Calculated properties

When hcp Al is calculated with r2SCAN, the cell volume (2 atoms) is 31.87 Å³.
We ran HSE06 on Ag2CuMg [Pmm2] and found that its cell volume (4 atoms) is 66.42 Å³.
When Sm-type Li is calculated with PBEsol, the cell volume (hexagonal axes) is 181.9 Å³ and the number of atoms in the cell is 9.
We ran r2SCAN on MnNiAl2 [P4/mmm] and found that its cell volume is 50.76 Å³ and its number of formula units Z is 1.
We ran PBE on Ge3Si5 [P3m1, No. 156] and found that its cell volume is 173.2 Å³ and its number of atoms in the cell is 8.
When Li2Ga2Se3S [Cm, No. 8] is calculated with PBEsol, the cell volume is 355.4 Å³ and the number of formula units Z is 2.
We ran r2SCAN on K3BaBi4MnFe7O20 [Pmm2, No. 25] and found that its cell volume (36 atoms) is 469.8 Å³.
We ran HSE06 on B2 CoHf and found that its cell volume (2 atoms) is 33.01 Å³.
When Co5Pd2Ni5 [C2/m, No. 12] is calculated with EAM (force field), the cell volume (Z = 2) is 282.3 Å³.
We ran RPBE on Cs2HfVBr6 [P-3m1, No. 164] (remark: doubtful) and found that its cell volume is 353.6 Å³, its number of formula units Z is 1 and its volume per atom is 35.36 Å³.
We ran PET-OMat-S (machine-learned potential) on BaSrGa6AlIn [Imm2, No. 44] and found that its cell volume is 949.3 Å³ and its number of atoms in the cell is 40.
We ran optB88-vdW on AlB7P8 [Imm2, No. 44] and found that its cell volume (Z = 2) is 562.1 Å³.
We ran PET-MAD-S 1.6 (machine-learned potential) on Li3Bi [P63/mmc, No. 194] and found that its cell volume is 167.4 Å³ and its number of formula units Z is 2.
When Zr6CuSn [Pm-3, No. 200] is calculated with SevenNet-l3i5 (machine-learned potential), the cell volume is 168.6 Å³, the number of formula units Z is 1 and the volume per atom is 21.08 Å³.
When Tl2ClBr [R-3m, No. 166] is calculated with WC, the cell volume (hexagonal axes) is 403.1 Å³, the number of atoms in the cell is 12 and the volume per atom is 33.59 Å³.
We ran HSE06 on Ba7Cu8ZnSi16O48 [P1] and found that its cell volume (80 atoms) is 1105 Å³.